At the DFT (r2SCAN) level, Fe5Rh6Zn in Immm shows a C11 of 358 GPa, a C12 of 161 GPa, a C13 of 116 GPa, a C22 of 309 GPa, a C23 of 164 GPa and a C33 of 356 GPa.

At the r²SCAN+rVV10 level, Ag4TiTe4 in I-42m shows a C11 of 60.0 GPa, a C12 of 36.0 GPa, a C13 of 38.9 GPa, a C33 of 59.0 GPa, a C44 of 10.9 GPa and a C66 of 20.1 GPa.

According to r²SCAN+U, BaGaCr2O8 in P-3 has a C11 of 74.9 GPa, a C12 of 0.5 GPa, a C13 of 29.5 GPa, a C33 of 86.9 GPa, a C44 of 38.6 GPa and a C14 of 2.6 GPa.

At the DFT (r2SCAN) level, Li2GeO3 in Cmc21 shows a C11 of 135 GPa, a C12 of 47.0 GPa, a C13 of 49.1 GPa, a C22 of 124 GPa, a C23 of 46.1 GPa and a C33 of 140 GPa.

At the DFT (r2SCAN) level, Y6GeS5 in C2/m shows a C11 of 163 GPa, a C12 of 46.9 GPa, a C13 of 64.8 GPa, a C22 of 161 GPa, a C23 of 65.3 GPa and a C33 of 143 GPa.

According to DFT (r2SCAN), KPbO2 in P-1 has a C11 of 55.8 GPa, a C12 of 23.4 GPa, a C13 of 21.7 GPa, a C22 of 104 GPa, a C23 of 22.1 GPa and a C33 of 67.2 GPa.

According to DFT (r2SCAN), Ti3Sn in Pm-3m has a C11 of 138 GPa, a C12 of 93.9 GPa and a C44 of 82.0 GPa.

According to DFT (r2SCAN), Ca3Ga2Al9 in Immm has a C44 of 38.4 GPa, a C55 of 34.9 GPa and a C66 of 29.3 GPa.

At the DFT (r2SCAN) level, Sr3Zn2In4 in C2/m shows a C46 of -5.2 GPa.

According to DFT (r2SCAN), Ag2In2SiS6 in Cc has a C44 of 16.9 GPa, a C55 of 19.6 GPa, a C66 of 17.1 GPa, a C15 of -2.8 GPa, a C25 of 0.9 GPa and a C35 of -1.5 GPa.

At the DFT (r2SCAN) level, CaCN2 in Pnma shows a C11 of 116 GPa, a C12 of 34.3 GPa, a C13 of 57.1 GPa, a C22 of 105 GPa, a C23 of 42.7 GPa and a C33 of 100 GPa.

At the DFT (r2SCAN) level, Sr2MgGa2 in C2/m shows a C11 of 36.6 GPa, a C12 of 29.5 GPa, a C13 of 24.6 GPa, a C22 of 66.1 GPa, a C23 of 14.1 GPa and a C33 of 68.1 GPa.

According to r²SCAN+rVV10, Ba6Zn2Ga in Fmmm has a C11 of 37.9 GPa, a C12 of 8.0 GPa, a C13 of 8.9 GPa, a C22 of 22.0 GPa, a C23 of 7.9 GPa and a C33 of 37.8 GPa.

According to r²SCAN+rVV10, Sr3TaAs3O in Pnma has a C11 of 101 GPa, a C12 of 24.2 GPa, a C13 of 19.5 GPa, a C22 of 113 GPa, a C23 of 32.3 GPa and a C33 of 84.6 GPa.

According to DFT (r2SCAN), Ti4NbAu3 in P4/mmm has a C11 of 173 GPa, a C12 of 135 GPa, a C13 of 130 GPa, a C33 of 156 GPa, a C44 of 60.7 GPa and a C66 of 61.4 GPa.

At the r²SCAN+rVV10 level, Fe2NbS3 in P21/m shows a C11 of 42.5 GPa, a C12 of 17.8 GPa, a C13 of 32.0 GPa, a C22 of 99.3 GPa, a C23 of 25.7 GPa and a C33 of 97.1 GPa.